CaMgAl3 (I-4m2) by r2SCAN meta-GGA => net magnetic moment μ 0.0 μB/atom
KMn(CN)3 (P21/c) by r2SCAN shifted to the HSE06 gap => calculated E_onset − Eg 0.16 eV, direct absorption onset at α = 10 μm⁻¹ 2.25 eV, direct contribution to the absorption coefficient at 589 nm 0.00 per μm, ideal PCE at 0.5 μm absorber thickness (direct transitions only) 16.1 %
non-crystalline LaYBaSiOxNy (La:Y:Ba:Si = 55:17:14:14, O:N = 56:44) by r2SCAN+rVV10 (remark: a learned potential made the glass) => gravimetric density 5.570 g/cc, modulus of elasticity 72.239 GPa, average cation CN 5.523, bond length averaged over all bonds 2.430 Å, formation energy E_f -2.531 eV per atom
orthorhombic Ir2Si (001)/tetragonal Ba4Sb2O (001) interface by r2SCAN+rVV10 (remark: this method failed a lab check: work of separation) => ideal work of separation 1.58 J/m²
Sc2W2C3 (C2/m) by r2SCAN meta-GGA => K0 177 GPa
NbSb3O8 (Pc), at 300 kelvin by r2SCAN meta-GGA => upper cut-off frequency enclosing 50% of the integrated spectral thermal conductivity κ(ω) 55 1/cm, upper cut-off frequency enclosing 90% of the integrated spectral thermal conductivity κ(ω) 236 1/cm
A15 Mo3Ga (2 2 1) surface by r2SCAN meta-GGA => surface energy σ 3.0 J/m²
Ca2PdGe (P21/m) by r2SCAN meta-GGA => worst-axis ρ0λ 165 ×10⁻¹⁶ Ω m²
ZnCoTe3O8 (C2) by r2SCAN+U => shear modulus G 24.8 GPa, modulus of elasticity 64.1 GPa, Poisson coefficient 0.29, volumetric mass density 5.51 g/cc, K 51.1 GPa, universal anisotropy index (5G_V/GR + KV/KR − 6) 0.86
Zn3SnTe4 (I-42m) by HSE06 hybrid DFT => V/N 33 A^3/atom
CaLiGa3 (I-4m2) by revTPSS => D(E) averaged from about 0.4 eV below to about 0.4 eV above EF 0.353 states/eV per atom
La2Ni2Zn3Al (Cm), (100) surface, ending in half a plane of La over 2 Zn and, on the other side, ending in half a plane of La over La and ZnAl by r2SCAN meta-GGA => mean specific surface energy 1.14 J/m², average isotropic surface stress (positive = tensile) 1.3 N/m
BaPtAuBi2 (P21/m) by r2SCAN+rVV10 => optical reflectivity R at 450 nm 47 %, optical reflectivity R at 550 nm 47 %, optical reflectivity R at 633 nm 49 %, optical reflectivity R at 650 nm 50 %
In2Hf3S6 (C2/m) by r2SCAN meta-GGA => volume-normalised absorption cross-section of a small spherical particle in water over 400–700 nm 11 μm²/μm³, volume-normalised absorption cross-section of a small spherical particle in water over 700–1350 nm 12 μm²/μm³
cesium trichlorochromate(II) (CsCrCl3) (C2/c), Cl 2p XPS peak, reference: BiOCl, in space group 129 by r2SCAN meta-GGA => EB referred to the valence-band maximum (VBM) 198.48 eV, ΔBE 2.98 eV, initial-state contribution to the core-level shift 2.43 eV, final-state contribution to the CLS 0.54 eV
Mn4Si5O15 (P-1) by r2SCAN+U => effective electron mass in the a direction 1.1 m_e
Ni3Ge2 (R-3m) by r2SCAN meta-GGA => V/N 13 A^3/atom
Ti2TaC3 (Pnma) by r2SCAN meta-GGA => elastic constant C44 209 GPa, elastic constant C55 239 GPa, elastic constant C66 210 GPa
Cs2Mn2InAsF6 (C2221) by r2SCANh => ΔHf -2.5 eV per atom
SnGe5 (P3m1), under 3 GPa pressure by r2SCAN meta-GGA => D(E) averaged from about 0.2 eV below to about 0.2 eV above EF 0.025 states/eV per atom
BaCu2Te2 (Pnma) by r2SCAN+rVV10 => √⟨u²⟩ per Cartesian component for Ba at 298 K 0.107 Å, √⟨u²⟩ per Cartesian component for Cu at 298 K 0.140 Å, √⟨u²⟩ per Cartesian component for Te at 298 K 0.102 Å
HfMnCoSn (F-43m) by HISS => polycrystalline Poisson's ratio ν (Hill average) 0.213, longitudinal wave speed cL in a polycrystal 5.724 km/s, shear sound speed (polycrystalline) 3.458 km/s, Debye temperature (elastic) 465.1 K
K8Sb2Se (Immm) by r2SCAN+rVV10 => calculated direct gap Eg^dir 0.95 eV, calculated Eg (with SOC) 0.82 eV
La3CO2 (P-3m1) by r2SCAN meta-GGA => V/N 19 A^3/atom